First-principles data

Calculations on Sr3V2H2O5 (space group Immm) with DFT-r2SCAN yield a F_vib including zero-point energy at 50 K of 78 meV per atom, a F_vib including zero-point energy at 100 K of 77 meV per atom, a F_vib including zero-point energy at 200 K of 68 meV per atom, a F_vib including zero-point energy at 298 K of 51 meV per atom, a F_vib including zero-point energy at 600 K of -33 meV per atom and a F_vib including zero-point energy at 1000 K of -198 meV per atom.
With r²SCAN+rVV10 with HSE06 band edges, we obtain for a B substitutional on Si in Tb2SiCl2 (space group P-3m1) (growth conditions giving the lowest defect formation energy) a formation energy in the 0 charge state with the Fermi level at the valence band maximum of 1.26 eV and a formation energy in the -1 charge state with the Fermi level at the valence band maximum of 1.29 eV.
With DFT-r2SCAN, we obtain for CuVO3F (space group P-1) a modulus of elasticity in shear of 54.6 GPa, a modulus of elasticity of 141 GPa, a Poisson ratio of 0.29, a density of 4.61 g/cc, a bulk modulus of 93.7 GPa and an AU of 2.3.
With DFT-HSE06, we obtain for Hf in place of Ga at the interface of Au(001) on β-Ga2O3(100) (2.83×10¹⁴ per cm²) (remark: a lone dopant may differ; an idealized interface; the same calculation in r2SCAN failed its lab check on Si and Ge) a ΔE_seg (bulk β-Ga2O3 → interface) of -1.35 eV and a ΔφBn, doped minus clean interface of -0.34 eV.
With DFT-r2SCAN, we obtain for Ni7Zn2Ga3 (space group Fmmm) a ρph(300 K) along the best-conducting direction (r2SCAN, SOC-corrected where applicable) of 5.67 μΩ cm.
With r²SCAN+rVV10, we obtain for the (01-11) La2TeS2 surface (space group P-3m1) (terminated by S over La) a surface energy γ of 0.58 J m⁻².
With r²SCAN+rVV10, we obtain for BaHfSe3 (space group Pnma) (NM calculation) an atomic volume of 27.1 Å^3/atom.
Calculations on Tl2Ag2PaSe4 (space group C2/m) with r²SCAN+rVV10 yield a number of electrons in occupied 6s states per Tl atom of 1.9, a mean energy of the filled thallium 6s states measured from the valence band edge of -5.47 eV, a number of electrons in occupied 6p states per Tl atom of 1.0, a number of electrons in occupied 4d states per Ag atom of 9.8, a mean energy of the filled silver 4d states measured from the valence band edge of -4.67 eV and a number of electrons in occupied 6d states per Pa atom of 2.4.
With DFT-r2SCAN, we obtain for Sc3AgGa2 (space group P-3m1) a number of electrons in occupied 4p states per Ga atom of 2.7 and a DOS-weighted average of E − EF over occupied Ga 4p states of -2.35 eV.
Calculations on spinel cadmium ferrite (space group Fd-3m) with DFT-r2SCAN yield an atomic volume of 11.8 Å^3/atom.
Calculations on Ca2Sc4Bi3O2 (space group I4/mmm) with DFT-r2SCAN yield a Sc-site μ_spin magnitude (incl. SOC) of 0.21 μ_B.
Calculations on NaPt2Te3 (space group R-3m) with evGW0@r²SCAN yield a calculated minimum direct band gap of 0.955 eV.